Q: What does r²SCAN+rVV10 give for antiperovskite La3AlN [Pm-3m]?
A: The total magnetic moment is 0.00 μB/formula unit.

Q: What does v2-sregTM give for V3Se2Te4 [P-6m2] (remark: another spin order may be lower)?
A: The net magnetisation is 3.00 μB per formula unit.

Q: What does r²SCAN give for Tm3PbC [Pm-3m] (remark: other calculations of this phase find no net moment)?
A: The magnetic moment per formula unit is 5.07 μB.

Task: estimate the GGA-PBEsol result for Fe6ZnSi [P4/mmm] (remark: doubtful: it relaxed to a cell whose proportions differ from the given one's by over 8%; another spin order may be lower).
Answer: magnetic moment per formula unit 11.42 μB

Task: estimate the r²SCAN result for ZnGaAsPo [P3m1].
Answer: total magnetic moment 0.00 μB per formula unit

Task: estimate the r²SCAN+rVV10 result for SrZrSe3 [Pnma].
Answer: total spin moment per formula unit 0.00 μB

Task: estimate the r²SCAN+rVV10 result for GaSiCl3 [P2/m].
Answer: net magnetic moment 0.00 μB/formula unit

Task: estimate the r²SCAN result for ThZr5C5N [P21/m].
Answer: magnetic moment 0.00 μB/formula unit

Task: estimate the r²SCAN result for Tl2Zr(BO3)2 [R-3m].
Answer: total spin moment 0.00 μB per formula unit

Task: estimate the r²SCAN result for D022 HfGa3 [I4/mmm].
Answer: net magnetic moment 0.00 μB per formula unit

Task: estimate the r²SCAN result for TaReO6 [P4].
Answer: magnetic moment per formula unit 0.00 μB

Q: What does rev-vdW-DF2 give for VPtSe2Te2 [P3m1] (remark: another spin order may be lower)?
A: The magnetic moment is 1.36 μB/formula unit.

Task: estimate the r²SCAN+rVV10 result for alpha-NiS [P63/mmc] (remark: in its own antiferromagnetic order).
Answer: magnetic moment per formula unit 0.00 μB

Q: What does HSE give for CoPt8 [I4/mmm]?
A: The net magnetic moment is 4.88 μB per formula unit.

Task: estimate the r²SCAN+U result for Ca2AlMoO6 [P21/c].
Answer: magnetic moment per formula unit 1.0 μB

Q: What does r²SCAN give for LiLuIn [P63/mmc]?
A: The magnetic moment is 0.00 μB/formula unit.